Calculated properties

At the DFT (r2SCAN) level, La5Gd3O12 in P1 (remark: without LO-TO splitting) shows a highest zone-center phonon of 540 cm-1.
According to r²SCAN+rVV10, amorphous Si58Al42 oxide (remark: a learned potential made the glass; this method failed its lab check; its conductivities tend to be low) has a Allen-Feldman thermal conductivity (600 K) of 1.14 W/(m K).
At the r²SCAN+rVV10 with HSE06 band edges level, Cmcm BaZnOS(010) with a F-43m ZnS(110) overlayer shows a valence offset (film less substrate) of 0.194 eV and a conduction offset (film less substrate) of 0.220 eV.
At the r²SCAN, with independent particles level, Pr2MgGe3 in Pnma shows a film's extinction coefficient k at 193 nm of 2.26 and a film's refractive index n at 193 nm of 1.18.